Simulation summary

Q: What does MS2 give for HfWMn4 intermetallic (F-43m, no. 216)?
A: The unit cell volume (Z = 4) is 303.5 Å³.

Task: estimate the PET-MAD-S 1.6+D3(BJ) (machine-learned potential) result for InTe (indium monotelluride) (C2/m, no. 12).
Answer: unit cell volume 839.5 Å³, number of atoms in the cell 24 and volume per atom 34.98 Å³